DFT results

HSE06 run on monoclinic Cu2B2SeS3 (C2, monoclinic), (1 1 -1) surface, terminated by S over Cu, from the bulk band edges finished: surface electron affinity = 3.16 eV
HSE06 run on C4H6AgN3 (I-42d), (100) surface, ending in 2 H over NH2 (out of C2NH2), 2 C, 2 C (out of C2NH2) and 2 H, from the bulk band edges finished: surface electron affinity = 2.12 eV
r2SCAN+U run on orthorhombic KBaFeO3 (Cmce, orthorhombic), (0 1 0) surface, terminated by K over O, from the bulk band edges finished: surface electron affinity = -0.03 eV
r2SCAN run on rhombohedral Sr3MoO6 (R-3, rhombohedral), (11-20) surface, terminated by O (out of SrO2) over 2 Sr, from the bulk band edges finished: surface electron affinity = 1.50 eV
r2SCAN run on FeRh2S4 (Fd-3m), (111) surface, ending in Fe over 3 S, from the bulk band edges finished: surface electron affinity = 5.84 eV
LDA run on Hf4ZrSe8Te2, atomically thin sheet finished: electron affinity = 5.24 eV
HSE06 run on monoclinic Cu2ScO4 (C2/c, monoclinic), (1 1 0) surface, terminated by a half layer of Cu over ScO, from the bulk band edges finished: surface electron affinity = 5.99 eV
r2SCAN run on PbTiO3 (C2/m), (010) surface, 3.8 Å film finished: surface electron affinity = 2.45 eV
HSE06 run on perovskite strontium hafnium sulfide, (0 0 1) surface, terminated by 2 S over S, from the bulk band edges finished: surface electron affinity = 4.18 eV
HSE06 run on Sr2MnGe2O7 melilite, (1 0 1) surface, terminated by O (out of GeO2) over Sr, O, GeO (out of GeO2) and O, from the bulk band edges finished: surface electron affinity = 2.07 eV
r2SCAN+rVV10 run on tetragonal Cd2GeSiAs4 (I-4, tetragonal), (1 1 0) surface, terminated by As over CdGe, from the bulk band edges finished: surface electron affinity = 4.42 eV
r2SCAN+rVV10 run on tetragonal MgGa2SnAs4 (I-42m, tetragonal), (0 0 1) surface, terminated by a half layer of Ga over 2 As, from the bulk band edges finished: surface electron affinity = 4.27 eV
HSE06 run on orthorhombic CrThS3 (Pnma, orthorhombic), (0 1 0) surface, terminated by a half layer of Cr over S, from the bulk band edges finished: surface electron affinity = 4.05 eV
HSE06 run on C14H6K2O18Tb2 (P-1), (001) surface, ending in K over O, from the bulk band edges (remark: 4f levels left out) finished: surface electron affinity = 3.00 eV
HSE06 run on trigonal Ca2VO3 (P-3m1, trigonal), (10-10) surface, terminated by CaO over VO, from the bulk band edges finished: surface electron affinity = 0.89 eV
r2SCAN run on monoclinic thorium titanate (C2/c, monoclinic), (1 1 0) surface, terminated by O over O and ThTiO, from the bulk band edges finished: surface electron affinity = 3.14 eV
r2SCAN run on orthorhombic Na2Mg2FeH8 (Pbam, orthorhombic), (0 1 0) surface, terminated by H over NaH, from the bulk band edges finished: surface electron affinity = 1.66 eV
HSE06 run on low-cristobalite gallium phosphate, (0 1 1) surface, terminated by 2 O over O, from the bulk band edges finished: surface electron affinity = 3.74 eV
r2SCAN+rVV10 run on cubic La3Au3Bi4 (I-43d, cubic), (1 1 0) surface, terminated by a half layer of Bi over LaAu, from the bulk band edges finished: surface electron affinity = 3.92 eV
rev-vdW-DF2 run on HfSnO4, (001) thin film, roughly 10 angstroms thick, using the ordered phase's crystallographic axes, outermost oxygen atoms replaced by selenium finished: electron affinity = 6.33 eV
r2SCAN run on orthorhombic SrAl2SiO3N2 (P212121, orthorhombic), (0 1 0) surface, terminated by N (out of AlN) over Al (out of AlN), Sr, O, AlON, SiO, SiO, AlON, O, Sr, AlN, AlN and Sr, from the bulk band edges finished: surface electron affinity = 1.35 eV
PBEsol+D3 run on SnGeS4, atomically thin sheet, at the lattice parameters of SnGeSe4 finished: electron affinity = 5.69 eV
r2SCAN+U run on monoclinic iron(III) selenate (P21/c, monoclinic), (1 0 -1) surface, terminated by 3 O over O, Se and O, from the bulk band edges finished: surface electron affinity = 7.37 eV
PBEsol run on tetragonal In4AlP4Sb (I-4m2, tetragonal), (1 0 0) surface, 8.4 Å thick film finished: surface electron affinity = 4.04 eV